Calculated properties

Crystal; Space group; System; Method; Result
C14H12CdN4OS2; C2/c; -; r2SCAN+rVV10; "Cd 4d PDOS per atom integrated over occupied states 10; normalized first moment of the occupied Cd 4d projected density of states about the VBM -7.56 eV; C 2p PDOS per atom integrated over occupied states 2.7; normalized first moment of the occupied C 2p projected density of states about the VBM -5.14 eV; O 2p PDOS per atom integrated over occupied states 4.4; normalized first moment of the occupied O 2p projected density of states about the VBM -5.27 eV"
Gd3 Nb1 O7(110) slab; C2221; outermost layer O, subsurface 2 O and, on the other side, outermost layer O, subsurface O, O and O; DFT (r2SCAN); "mean surface energy γ 1.04 J/m^2; offset of occupied surface levels above the VB edge 0.47 eV; mean tensile surface stress averaged over in-plane directions 1.7 N/m"
Rh2 V1 Zn1; P4/mmm; -; DFT (r2SCAN); "site-resolved magnetic moment (V) 1.10 μB; site-resolved magnetic moment (Rh) -0.06 μB"
Au4Ge2Bi3; P-1; -; DFT (r2SCAN); "spectral reflectance R(λ) at 450 nm 71 %; spectral reflectance R(λ) at 550 nm 71 %; spectral reflectance R(λ) at 633 nm 72 %; spectral reflectance R(λ) at 650 nm 72 %"
Br4 Fe1 Li1 Rb1; I-4; -; r2SCAN+U+rVV10; "absolute value of the nuclear quadrupole coupling constant of lithium 0.045 MHz; highest ν_NQR(Li) 0.023 MHz; V_zz at the Fe nucleus 26.9 ×10²¹ V/m²; Fe-site field-gradient asymmetry parameter 0.00; V_zz at the Br nucleus 15.6 ×10²¹ V/m²; Br-site field-gradient asymmetry parameter 0.09"
Cu1 In5 Pu1; P4/mmm; -; DFT (r2SCAN); ρλ along the worst axis 50.7 ×10⁻¹⁶ Ω m²
Ge1 Mo1; P213; -; DFT (r2SCAN); "ε_2 at 3 eV excluding the intraband (Drude) term 21; ε_2 at 5 eV excluding the intraband (Drude) term 13"
Ba1 Cu1 In4; Cmcm; -; DFT (r2SCAN); E_f -0.35 eV/atom